DFT results

[r²SCAN] orthorhombic PdBa in Cmcm: plasma frequency = 1.53 eV, rms Fermi velocity = 4.45 ×10⁵ m/s, resistivity times mean free path = 99.8 ×10⁻¹⁶ Ω m², lowest plasma frequency = 1.28 eV, highest plasma frequency = 1.85 eV, resistivity times mean free path along best axis = 68.4 ×10⁻¹⁶ Ω m²